Calculations on La2Sc8AlInN12 (C2/m, monoclinic) with MACE-MPA-0 (machine-learned potential) yield a cell volume of 602.9 Å³ and a number of formula units Z of 2.